We ran r²SCAN+rVV10 on Ba₂Au₄BiSb₃ (P-4m2) and found that its 400–700 nm absorption cross section per volume of a sphere in water in the small-particle limit is 16 μm²/μm³ and its 700–1350 nm absorption cross section per volume of a sphere in water in the small-particle limit is 7.3 μm²/μm³.